crystal	symmetry	case	method	result
Ba<sub>2</sub>HgF<sub>6</sub>	Immm	-	HSE06	calculated minimum vertical gap between the valence and conduction bands 5.10 eV; calculated band gap including spin-orbit coupling 4.94 eV; calculated lowest direct bandgap including spin-orbit interaction 4.94 eV
orthorhombic Ga₂TiHfSb₂	Imma	-	PET-OMat-S (machine-learned potential)	compression modulus 82 GPa
NaNCO	R3m	under 10 GPa pressure	HSE06@PBE	calculated smallest direct gap 6.391 eV
Ba<sub>3</sub>P<sub>2</sub>F<sub>4</sub>	C222<sub>1</sub>	-	r2SCAN	shear elastic modulus 20 GPa; elastic modulus (E) 52 GPa